First-principles data

r2SCAN+rVV10 run on RbScSe2 (#166), As-for-Se substitution (As_Se) finished: defect's Huang-Rhys factor = 17.6, room-temperature width of the acceptor's emission band = 0.37 eV